r2SCAN meta-GGA predicts that orthorhombic NbNiSi (space group Pnma) has a nearest neighbours (Ni–Si) of 2.28 Å and a nearest neighbours (Nb–Si) of 2.63 Å.

r2SCAN meta-GGA gives rhombohedral Sc2SbS (space group R-3m) a density of states within about 0.2 eV of the Fermi level of 0.460 states/eV per atom, a mean Fermi velocity of 4.763 10⁵ m/s, a shear modulus (Hill average) of 53.09 GPa, a Young's modulus (Hill average) of 131.4 GPa, an elastic constant C11 of 142.4 GPa and an elastic constant C12 of 39.86 GPa.

PET-OMAD-S+D3(BJ) (machine-learned potential) predicts that rhombohedral BaSeSO6 (space group R3) (+1.6% biaxial strain in the (0001) plane, other dimensions held) has a lowest optical phonon at the zone centre (negative if imaginary) of 43.50 cm⁻¹.

r2SCAN meta-GGA predicts that a-Si25.5La4.9Al4.5O65.1 (remark: a learned potential made the glass) has a formation energy of -3.059 eV/atom.